formula & symmetry & system & functional & result & experiment \\
\hline
monoclinic HgAuSe & C2/m & - & r2SCAN+rVV10 & closest Au–Se contact distance 2.44 Å; closest Hg–Se contact distance 2.57 Å & - \\
hexagonal BaPd3Sn2 & P6/mmm & - & r²SCAN & Pd quadrupolar coupling constant C_Q (absolute value) 53.0 MHz; position of the highest-frequency peak in the palladium NQR spectrum 15.8 MHz; principal EFG component V_zz at the Sn site -12.4 ×10²¹ V/m²; EFG asymmetry (Sn) 0.00 & - \\
tetragonal SrTiPt2In & I-4m2 & at the lattice parameters of SrTiPt2Al & r²SCAN & calculated E_gap 0.0 eV & - \\
orthorhombic CaSnO3 & Pnma & - & r2SCAN+rVV10 & B_0 170 GPa & bulk modulus 163 GPa \\